Calculated properties

According to r²SCAN, V4Rh(001) surface (C2/m, #12) has a workfunction of 3.9 eV.